Simulation summary

DFT-r2SCAN run on BaGaPd [P213] finished: volume of the unit cell = 327.4 Å³, number of formula units Z = 4
DFT-r2SCAN run on Au5Ba5Sr [C2/m] finished: volume of the unit cell = 863.1 Å³, number of atoms in the cell = 22